First-principles data

[r2SCAN] Sc5GeSe5 in C2/m: volume of the conventional unit cell = 486.0 Å³, number of atoms in the cell = 22